Rb2SrP2O7 in C2/c, holes
functional: r2SCAN with spin–orbit coupling
remark: The holes are so heavy that they may hop rather than move in bands, which the calculation assumes
Seebeck coefficient (1e+18 cm⁻³ doping, 600 K): 794 μV K⁻¹
Seebeck coefficient (1e+19 cm⁻³ doping, 600 K): 595 μV K⁻¹
Seebeck coefficient (1e+20 cm⁻³ doping, 600 K): 397 μV K⁻¹
Seebeck coefficient (1e+21 cm⁻³ doping, 600 K): 204 μV K⁻¹

CaSn7 in Fm-3m
functional: r2SCAN
density of states at the Fermi level with spin-orbit coupling: 0.38 per eV per atom

Li5TaO5 in C2/m
functional: HSE06
theoretical Eg: 5.40 eV

BaSr2I6 in C2/m
functional: r2SCAN+rVV10
mean Bader atomic volume of barium: 29.5 Å3
mean Bader atomic volume of strontium: 20.8 Å3
mean Bader atomic volume of iodine: 57.1 Å3

(0 1 0) orthorhombic ZnGeN2 surface in Pna2_1
functional: r2SCAN+rVV10
surface energy σ: 2.10 J/m2

Zn4TeSSe2 in Cm, uniaxially strained by +2.4% along [010]
functional: r2SCAN
theoretical Eg: 1.50 eV

Sr2Mg2As3 in C2/m
functional: r2SCAN and r2SCAN+rVV10
highest longitudinal-optic (LO) polar mode frequency: 316 cm⁻¹

AgSO4 in P-1, (010) biaxial strain, ε = -1.5%
functional: HSE06
remark: doubtful
theoretical Eg: 1.16 eV

ZnInAlTeSe3 in P1
functional: r2SCAN with spin–orbit coupling
900 K intrinsic carrier concentration: 9.5e+14 per cm³

Sr2AuTe in Cmcm, (010) surface, another cut
functional: r2SCAN+rVV10
surface energy σ: 0.42 J/m2

NiPO4 in I4_1md
functional: PBEsol
highest spin magnetic moment among all atomic sites: 0.810 Bohr magnetons

WCu in Pbcm
functional: r2SCAN
magnetic moment per atom: 0.00 μB/atom